DFT results

compound & space group & functional & remark & result \\
\hline
indium silver gold oxide InAg2AuO2 & P21/m, no. 11 & DFT (PBE) & - & volume of the unit cell (Z = 2) 241.5 Å³ \\
NaLiCO3 & C2/m, no. 12 & DFT (PBE) & - & volume of the unit cell 275.0 Å³; number of formula units Z 4; volume per atom 11.46 Å³ \\
cubic CsMnF3 & Pm-3m, no. 221 & DFT (r2SCAN) & not the ground state & volume of the unit cell (5 atoms) 80.73 Å³; volume per atom 16.15 Å³ \\
GeIrF8 & P-1, no. 2 & r2SCAN+rVV10 & - & volume of the unit cell (Z = 1) 118.5 Å³ \\
TiCrC2 & R3m & SevenNet-0 (machine-learned potential) & - & volume of the unit cell (hexagonal axes) 112.0 Å³; number of atoms in the cell 12 \\
cadmium mercury zinc telluride CdHgZnTe3 & P3m1, no. 156 & DFT (PBE) & - & volume of the unit cell 205.0 Å³; number of formula units Z 1 \\
Mo2IrNi intermetallic & Pmm2, no. 25 & PET-OMat-S (machine-learned potential) & - & volume of the unit cell 56.61 Å³; number of formula units Z 1; volume per atom 14.15 Å³ \\
cubic perovskite SrFeO3 & - & HISS & - & volume of the unit cell 55.83 Å³; number of atoms in the cell 5 \\
rubidium titanium bromide RbTi2Br9 & P2/c, no. 13 & r2SCAN+rVV10 & - & volume of the unit cell 721.0 Å³; number of formula units Z 2 \\
Cd4MgZnSe5Te & Cm, no. 8 & DFT (PBEsol) & - & volume of the unit cell (24 atoms) 667.1 Å³; volume per atom 27.80 Å³ \\
tetragonal BaTiO3 & P4mm, no. 99 & DFT (LDA) & - & volume of the unit cell 61.38 Å³; number of atoms in the cell 5 \\
Li4Ga3H12(BH4) & Cm, no. 8 & DFT (r2SCAN) & - & volume of the unit cell 505.0 Å³; number of formula units Z 2 \\
MgZrZn intermetallic & P4/nmm, no. 129 & PET-MAD-S 1.6 (machine-learned potential) & doubtful: it relaxed to a cell whose proportions differ from the given one's by over 8% & volume of the unit cell 117.9 Å³; number of formula units Z 2 \\
Mn2FeSbO6 & R3, no. 146 & r2SCAN+U & - & volume of the unit cell (hexagonal axes) 342.3 Å³; number of atoms in the cell 30 \\
Ti2MoAl intermetallic & Ama2, no. 40 & DFT (PBEsol) & - & volume of the unit cell (Z = 4) 249.5 Å³ \\
indium aluminum selenide InAlSe3 & P63/mmc, no. 194 & DFT (PBEsol) & - & volume of the unit cell (10 atoms) 240.7 Å³ \\
rubidium potassium silicide RbKSi2 & I41/acd, no. 142 & DFT (r2SCAN) & - & volume of the unit cell 2048 Å³; number of formula units Z 16; volume per atom 32.00 Å³ \\
rhombohedral perovskite BiAlO3 & - & MACE-MPA-0 (machine-learned potential) & - & volume of the unit cell (hexagonal axes) 348.5 Å³; number of formula units Z 6 \\
RbSn2CN3H6Br6 & R3 & r2SCAN+rVV10 & - & volume of the unit cell (hexagonal axes) 1258 Å³; number of formula units Z 3 \\
calcium chromium hydride CaCrH6 & R-3, no. 148 & DFT (LDA) & doubtful: it relaxed to a cell whose proportions differ from the given one's by over 8% & volume of the unit cell (hexagonal axes, 24 atoms) 173.8 Å³ \\
tungsten carbide W6C5 & C2/m, no. 12 & DFT (LDA) & - & volume of the unit cell 235.1 Å³; number of formula units Z 2 \\
Pd5Ag5Au2 & C2/m & DFT (r2SCAN) & - & volume of the unit cell (24 atoms) 389.8 Å³ \\
Au2HgSiSTe3 & Cm, no. 8 & PET-OMat-S (machine-learned potential) & - & volume of the unit cell 472.8 Å³; number of formula units Z 2; volume per atom 29.55 Å³ \\
TiAsSe & Immm & DFT (r2SCAN) & - & volume of the unit cell (Z = 4) 216.5 Å³ \\
Li2HgSiSe4 & I-42m, no. 121 & r2SCAN+D3(BJ)-ATM & - & volume of the unit cell 376.9 Å³; number of formula units Z 2 \\
rubidium tin iodide RbSnI3 & R3c, no. 161 & r2SCAN+rVV10 & - & volume of the unit cell (hexagonal axes) 1351 Å³; number of atoms in the cell 30 \\
CoPdZn2 intermetallic & P4/mmm, no. 123 & DFT (PBEsol) & - & volume of the unit cell 49.68 Å³; number of atoms in the cell 4 \\
Sr5Te4Se & C2/m & DFT (PBEsol) & - & volume of the unit cell 697.5 Å³; number of atoms in the cell 20 \\
thorium oxide ThO & Fm-3m, no. 225 & DFT (r2SCAN) & - & volume of the unit cell (Z = 4) 131.3 Å³ \\
lithium scandium titanium telluride Li3Sc3TiTe8 & R-3m, no. 166 & r2SCAN+rVV10 & - & volume of the unit cell (hexagonal axes) 1204 Å³; number of atoms in the cell 45; volume per atom 26.75 Å³ \\
GeO2 & Fm-3m, no. 225 & DFT (LDA) & - & volume of the unit cell 106.2 Å³; number of atoms in the cell 12; volume per atom 8.851 Å³ \\
CrMn2Co & Fm-3m & DFT (r2SCAN) & doubtful: the run may have ended in a false, metastable or unconverged electronic or spin state & volume of the unit cell 210.6 Å³; number of formula units Z 4 \\